Calculated properties

formula, symmetry, method, result
Ta2RuN3, P-6, revPBE, unit cell volume (Z = 1) 69.72 Å³; volume per atom 11.62 Å³
ScTiB4, P6/mmm, PET-MAD-S 1.6 (machine-learned potential), unit cell volume (Z = 1) 55.14 Å³; volume per atom 9.191 Å³
Ag2PbFeF8, P2/m, r2SCAN+U, volume of the conventional unit cell (12 atoms) 175.4 Å³; volume per atom 14.62 Å³
Cd2As2O7, P-1, MACE-MPA-0 (machine-learned potential), unit-cell volume (Z = 2) 319.2 Å³; volume per atom 14.51 Å³
ZnIn2Se4, Fmm2, SevenNet-0+D3(BJ) (machine-learned potential), volume of the unit cell (28 atoms) 753.3 Å³
AlBAs2, P-6m2, LDA, unit-cell volume 84.29 Å³; number of atoms in the cell 4
hexagonal YAlO3, -, LDA, unit cell volume (10 atoms) 113.5 Å³
MnBe12, I4/mmm, r²SCAN, cell volume V (26 atoms) 214.0 Å³; volume per atom 8.230 Å³